Simulation summary

- Ag-Al compound Ag6Al5 in Cm, No. 8: DFT (r2SCAN) rigidity modulus 30.3 GPa, Young's modulus 82.6 GPa, Poisson's ratio (μ) 0.36, density ρ 7.16 g/cm^3, incompressibility K 101 GPa, universal anisotropy factor AU 0.62
- Sc-Ni-Al compound ScNi3Al9 in R32, No. 155: DFT (r2SCAN) rigidity modulus 87.8 GPa, Young's modulus 211 GPa, Poisson's ratio (μ) 0.20, density ρ 3.84 g/cm^3, incompressibility K 117 GPa, universal anisotropy factor AU 0.02
- ZrMnCo4ZnSn in P4/mmm, No. 123: DFT (r2SCAN) rigidity modulus 80 GPa, Young's modulus 199 GPa
- Sn2MoO5 (tin molybdenum oxide) in P21/c, No. 14: r2SCAN+rVV10 rigidity modulus 17 GPa, Young's modulus 42 GPa
- Cr3GeC in Cmcm, No. 63: DFT (r2SCAN) rigidity modulus 94.4 GPa, Young's modulus 231 GPa, Poisson's ratio (μ) 0.22, density ρ 6.77 g/cm^3, incompressibility K 139 GPa, universal anisotropy factor AU 0.50
- Ca-Pt-Al compound Ca3Pt4Al4 in I-43m, No. 217: DFT (r2SCAN) rigidity modulus 20.3 GPa, Young's modulus 56.5 GPa, Poisson's ratio (μ) 0.39, density ρ 7.33 g/cm^3, incompressibility K 88.1 GPa, universal anisotropy factor AU 0.26
- PbZrO4 (lead zirconium oxide) in Cmmm, No. 65: r2SCAN+rVV10 rigidity modulus 74 GPa, Young's modulus 196 GPa
- Sr-Zn-In compound Sr4ZnIn3 in P4/mmm, No. 123: DFT (r2SCAN) rigidity modulus 19.3 GPa, Young's modulus 47.7 GPa, Poisson's ratio (μ) 0.23, density ρ 4.85 g/cm^3, incompressibility K 29.9 GPa, universal anisotropy factor AU 1.4